First-principles data

| Crystal | Space group | Theory | Result |
|---|---|---|---|
| FeMgGe | P4/nmm | DFT-PBE | volume of the unit cell 95.82 Å³; number of atoms in the cell 6; volume per atom 15.97 Å³ |
| In12NiCo | I4/mmm | DFT-r2SCAN | unit-cell volume 648.6 Å³; number of formula units Z 2; volume per atom 23.17 Å³ |
| BiCaF7 | P21/m | DFT-r2SCAN | volume of the conventional unit cell (Z = 2) 284.0 Å³; volume per atom 15.78 Å³ |
| CuYSi | P63/mmc | DFT-PBEsol | unit-cell volume (6 atoms) 108.1 Å³ |
| WYO4 | Cmmm | DFT (LDA) | unit cell volume 149.3 Å³; number of formula units Z 2 |
| Pb8CaBa7O24 | Pm-3m | DFT-PBE | unit-cell volume 650.7 Å³; number of atoms in the cell 40 |
| Ga2NiTi2 | P4/mbm | DFT-r2SCAN | cell volume V 148.8 Å³; number of formula units Z 2 |
| BaCu2O4 | Cmmm | DFT-r2SCAN | volume of the conventional unit cell (14 atoms) 219.1 Å³ |
| MgSn2B2O6 | R-3 | r2SCAN+rVV10 | unit cell volume (hexagonal axes) 444.5 Å³; number of formula units Z 3 |
| hafnium dioxide | Pca21 | PET-OMAD-S (machine-learned potential) | cell volume V (12 atoms) 131.1 Å³ |
| SnHfSe2Te2 | Cm | HSE06+D3(BJ) | volume of the unit cell 327.4 Å³; number of atoms in the cell 12 |
| CoCaP | I41md | DFT-PBE | cell volume (36 atoms) 627.1 Å³ |
| HgPb5Se6 | C2/m | PET-OMat-S (machine-learned potential) | unit cell volume (Z = 2) 698.5 Å³ |
| Al2Ga3P4Sb | Imm2 | DFT-r2SCAN | conventional cell volume (20 atoms) 438.3 Å³ |
| AgBaTeF | P4/nmm | r2SCAN+rVV10 | unit cell volume (Z = 2) 195.8 Å³ |
| BiGaSe | C2/m | rev-vdW-DF2 | cell volume V (Z = 4) 344.3 Å³; volume per atom 28.69 Å³ |